compound, space group, system, method, remark, result, observed
TbAgRb₂Cl₆, Fm3̄m, -, r2SCAN+rVV10, 4f moments left out, net magnetization 0.00 μB/atom, -
AlCs₂Te₂I, I4̄m2, (116) surface plane, r²SCAN, -, surface formation energy 0.21 J/m2, -
Mn₅CrTa₆, Cmmm, -, r²SCAN, -, stiffness coefficient c11 397 GPa; stiffness coefficient c12 213 GPa; stiffness coefficient c13 133 GPa; stiffness coefficient c22 393 GPa; stiffness coefficient c23 134 GPa; stiffness coefficient c33 475 GPa, -
SrGeO3, P-1, -, r²SCAN, -, static relative permittivity 9.0, "SrGeO3 (perovskite, Pm-3m): static permittivity 100 (approximate, powdered compact, capacitance at 100 kHz, decompressed high-pressure phase, far-IR reflectivity and capacitance)"
WS₂(0001) covered by NbSe₂(0001), -, -, r2SCAN+rVV10, -, minimum interfacial distance 3.40 Å; interface dipole barrier 0.56 eV, -
Ca₂Ge₇O₁₆, P4̄b2, 600 K, r²SCAN, -, median mean free path of heat carriers 3.6 nm; median vg of heat-carrying phonons 2.0 km/s; median τph (heat carriers) 1.7 ps, -
CaRhAl4, Pmma, -, r²SCAN, -, bulk modulus 84 GPa, -
VTiZrN₃, P3m1, -4.5% biaxial strain parallel to (112̄0), PBEsol+DMFT, -, maximum long-time d-shell magnetic moment in the paramagnetic phase 0.882 μ_B; instantaneous d-shell moment (maximum over sites) 1.931 μ_B; quasiparticle mass renormalization 1.917, -
YZrB4, P6/mmm, "(11-20) surface, 9.6 Å film", HSEsol, -, calculated band gap 0.00 eV, -
Ca₄SiN₄, P2₁/c, "substitutional P impurity at the Si site (PSi), in the growth environment that most promotes this defect", r2SCAN with HSE06 band edges, -, formation energy in the +1 charge state with the Fermi level at the valence band maximum -1.93 eV, -
Sc2Ir3Ga, P-3m1, -, r²SCAN, -, density of states at the Fermi level with spin-orbit coupling 0.04 per eV per atom, -
Rb2SrNpTe4, P2/m, -, r2SCAN+rVV10, -, electric field gradient (EFG) Vzz at strontium nuclei 1.79 ×10²¹ V/m²; Sr-site field-gradient asymmetry parameter 0.61; unsigned quadrupole coupling constant (QCC) of Sr 13.2 MHz; highest Sr NQR frequency 2.14 MHz, -